Simulation summary

Compound, Space group, Case, Theory, Remark, Result, experimental value
NbMoS2Se2, C2/m, "sheet, 2 layers", r2SCAN+D3(BJ), -, cleaving energy 0.48 J m-2, -
CuAlGeSe4, I-4, -, r²SCAN, -, average frequency weighted by the Cu partial VDOS 116 cm^-1; average frequency weighted by the Al partial VDOS 308 cm^-1; average frequency weighted by the Ge partial VDOS 197 cm^-1; average frequency weighted by the Se partial VDOS 151 cm^-1, -
Ba4 Mg1 O12 Sb3, Im-3m, -, r²SCAN, -, mean imaginary part of the interband dielectric function from 800 to 2500 nm 0.29, -
MnZrO3, R-3, -, r2SCAN+U, -, electron effective mass in the ab plane 2.2 m_0; electron effective mass along the c axis 4.7 m_0, -
Cu1 La1 Mg2 Se4, Cmcm, -, r2SCAN shifted to the HSE06 gap, -, "n (E ∥ a, λ = 589 nm) 2.98; nb(589 nm) 2.96; index of refraction for c-polarized light (589 nm) 2.84", -
La27Ir17Au, P1, -, r²SCAN, -, mass per unit volume 9.89 g/cc; decomposition energy ΔEd (compound minus competing phases) 17 meV/atom; atomization energy per atom 5.86 eV per atom; density of states at the Fermi level 0.76 per eV per atom, -
Ni1 Pd2 Ta1, I4/mmm, -, PET-OMat-S (machine-learned potential), without LO-TO splitting, highest optical phonon frequency at Γ 230 cm^-1, -
Ag2 Cl8 K1 Os1, P-1, -, r2SCAN+rVV10, -, "unsigned on-site spin magnetic moment (Os, w/ SOC) 1.35 μ_B", -
Hf1 Ru2 Sn1, P4/mmm, -, r²SCAN, -, density of states at the Fermi level 0.052 per eV per atom, -
Cu1 Hf6 N4, Cmcm, neutral missing N atom, r²SCAN, -, vacancy-induced change in total magnetic moment 0.00 μ_B, -
rhombohedral lanthanum aluminate, R-3c, "Al self-interstitial, growth conditions giving the lowest defect formation energy", r2SCAN with HSE06 band edges, further charges may be stable, formation energy with the Fermi level at midgap 3.90 eV, -
Mg3ZnBi, P21/m, -, r²SCAN, -, magnitude of e²qQ/h at the Bi site 274 MHz; position of the highest-frequency peak in the bismuth NQR spectrum 44.1 MHz, -
Al1 O4 Sr2, I4/mmm, -, r²SCAN, without LO-TO splitting, highest optical phonon frequency at Γ 617 cm^-1, -
Fe1 Pd6 V2, Fmmm, -, r²SCAN, -, single-crystal elastic constant C11 225 GPa; single-crystal elastic constant C12 133 GPa; single-crystal elastic constant C13 157 GPa; single-crystal elastic constant C22 264 GPa; single-crystal elastic constant C23 130 GPa; single-crystal elastic constant C33 224 GPa, -
LiSb4Se4S4, F-43m, -, r2SCAN+rVV10, -, mass per unit volume 4.93 g/cc; decomposition energy ΔEd (compound minus competing phases) 63 meV/atom; atomization energy per atom 3.12 eV per atom; density of states at the Fermi level 0.39 per eV per atom, -
Bi2 S2 Te1, Pnma, -, "r2SCAN with the gap of HSE06, with independent particles", -, imaginary refractive index k of the film at 365 nm 3.05; film RI at 365 nm 3.86, -
Ca1 Ga1 La1 Pd1, Amm2, -, r²SCAN, -, single-crystal elastic constant C11 70.2 GPa; single-crystal elastic constant C12 50.8 GPa; single-crystal elastic constant C13 50.5 GPa; single-crystal elastic constant C22 58.4 GPa; single-crystal elastic constant C23 39.1 GPa; single-crystal elastic constant C33 61.7 GPa, -
In8 O8 Sn1, Fm-3m, -, "r2SCAN, for the best-conducting or the mean polarisation", above a zero of ε1 at 0.72 eV that is too damped to count, lowest plasmon energy ħω_p (highest-conductivity or averaged polarization) 12.35 eV, -
TiMn2, P63/mmc, -, PBE0, -, Ti spin moment 1.04 μ_B; Mn spin moment 3.98 μ_B, -
S5 Sn2 Tl2, C2/c, -, r2SCAN+rVV10, -, shear modulus μ 15.3 GPa; Young's modulus (Y) 40.0 GPa; Poisson's ratio (μ) 0.31; mass per unit volume 5.73 g/cc; hydrostatic bulk modulus 33.7 GPa; universal elastic anisotropy index 0.68, "density 5.73 g/cm³ (monoclinic, calculated from lattice parameters, X-ray)"
In1 Nb1 V4, F-43m, -, r²SCAN, -, reflectance at 450 nm 55 %; reflectance at 550 nm 59 %; reflectance at 633 nm 59 %; reflectance at 650 nm 59 %, -
Cr3 V1, Fm-3m, -, r²SCAN, -, "lightness in the CIE L*a*b* color space 80; CIELAB a* (+ red, − green) 0.00; CIE b* -1; C* (CIELAB color) 1", -
Ba3 Nb2 O9 Sc1, P-3m1, -, r²SCAN, -, bulk modulus B0 166 GPa, -
BaNiPF, P4/nmm, -1.6% biaxial strain in the (001) plane, r²SCAN, -, lattice parameter a 4.001 angstrom; unit-cell edge length c 9.209 angstrom; mass per unit volume 5.543 g/cc; mean nearest-neighbour (NN) spacing 2.423 angstrom; distance from phosphorus to the closest atom in its first coordination shell 2.246 angstrom; distance from P to its farthest first-shell neighbor 2.246 angstrom, -